When Ga2Al2NSb3 (space group Cm) is calculated with GGA-PBEsol, the unit-cell volume is 369.5 Å³ and the number of formula units Z is 2.

We ran r²SCAN on BaPb3Ca4Te8 (space group I4/mmm) and found that its unit-cell volume is 1123 Å³ and its number of atoms in the cell is 32.